ZrNbSe4 (space group P2/m) by r2SCAN+rVV10 => unit cell volume (6 atoms) 141.8 Å³, volume per atom 23.63 Å³
TlBa2NbO6 (space group R-3) by HSE06 => unit cell volume (hexagonal axes) 443.4 Å³, number of formula units Z 3
Al4TeSeS2 (space group P3m1) by PBE+D3(BJ) => unit cell volume (8 atoms) 194.0 Å³
Na2MgSiTe4 (space group I-42m) by PBEsol => unit cell volume 452.1 Å³, number of formula units Z 2